First-principles data

[r²SCAN with HSE06 band edges] Cu1 S7 Si1 Y3 (P63), Zr on the Y site (remark: further charges may be stable): donor level (1+/0) above Ev = 1.98 eV, donor level (1+/0) below Ec = 0.77 eV